Computed values

When monoclinic SrP2O6 (strontium metaphosphate) (space group P21/c) is calculated with r2SCAN, the r2SCAN gap without the coupling is 6.35 eV. As measured, SrP2O6 (amorphous) has an optical gap of 6.8 eV (VUV transmission edge). We ran r2SCAN on a (001)-oriented surface of tetragonal CaB4 (calcium tetraboride) (space group P4/mbm) (terminated by half a layer of Ca over B) and found that its tensile surface stress averaged over directions is 0.9 N/m. We ran r²SCAN+rVV10 on Al2GeTe4 (space group I-4) (remark: elastically unstable) and found that its elastic constant (C11) is 40.7 GPa, its elastic constant (C12) is 18.6 GPa, its elastic constant (C13) is 26.2 GPa, its elastic constant (C33) is 32.7 GPa, its elastic constant (C44) is 4.0 GPa and its elastic constant (C66) is -10.2 GPa. When tetragonal Sc4TiN5 (space group I4/m) is calculated with isotropic Eliashberg theory in r²SCAN, the superconducting temperature by isotropic Eliashberg theory is 0.1 K. We ran r2SCAN on tetragonal CaWS4 (space group I41/a) (remark: doubtful) and found that its mean electronic relative permittivity is 6.252 and its long-wavelength refractive index (mean over directions) is 2.500. When Pbca HfO2(001) on R-3c Al2O3(01-12) is calculated with r²SCAN+rVV10, the work of separation is 3.03 J/m², the shortest distance across is 1.78 Å and the interface dipole is 1.12 eV. We ran r²SCAN + SOC on TiMnGe (space group P-62m) and found that its spin magnetisation is 0.65 T. When Ga replacing In in tetragonal Mg4Ag3In (space group P4/mmm) (substitution level 1/4) is calculated with r2SCAN, the substitution energy is -0.01 eV. We ran HSE06 on Li3TlU2Se6 (space group C2/m) and found that its computed least direct gap is 1.12 eV. We ran r2SCAN on Li3TaTe4 (space group P-43m) and found that its net moment is 0.00 μB/atom. We ran r2SCAN on triclinic La2Ru2Ga3 (space group P-1) and found that its bulk modulus is 97 GPa. We ran r²SCAN with HSE06's shift on amorphous lead hafnium aluminum oxide (Pb0.46Hf0.3Al0.24O1.42) (remark: a learned potential made the glass) and found that its computed Tauc gap is 3.37 eV and its refractive index at 633 nm is 2.169. We ran r²SCAN with HSE06 band edges on N replacing S in rock salt cadmium(II) sulfide (under the most favorable growth conditions for the defect) and found that its formation energy with Fermi level at valence band top (charge +3) is 2.09 eV, its formation energy with Fermi level at valence band top (charge +2) is 1.61 eV, its formation energy with Fermi level at valence band top (charge 0) is 3.56 eV and its formation energy with Fermi level at valence band top (charge -1) is 4.22 eV. When orthorhombic Y7Ir2S2 (space group Imm2) is calculated with r2SCAN, the interband ε2 (3 eV) is 9.3 and the interband ε2 (5 eV) is 7.5. When tetragonal LaBi2O4F (space group P4/mmm) is calculated with r2SCAN, the distance to the next valence band is 0.31 eV. When monoclinic La2Ir2Si2C (space group C2/m) is calculated with r2SCAN, the shear modulus is 59.8 GPa, the Young's modulus is 152 GPa, the Poisson ratio is 0.27, the density is 9.05 g/cm³, the hydrostatic bulk modulus is 102 GPa and the universal anisotropy index is 1.7.